## FeO6Sr2Ta (P4/mmm, tetragonal), +3% (001) biaxial strain, out-of-plane dimension fixed
N12-SX results
magnetization M: 0.50 μB per atom

## CuInS3Zr (P2_1/m, monoclinic)
r2SCAN shifted to the HSE06 gap results
refractive index n (λ → ∞): 2.96
high-frequency dielectric constant ε∞: 8.78
real part of the complex refractive index at 589 nm: 3.41
optical anisotropy Δn in the long-wavelength limit: 0.155
birefringence value (Δn) at λ = 589 nm: 0.393
direct absorption onset at α = 1 μm⁻¹: 1.65 eV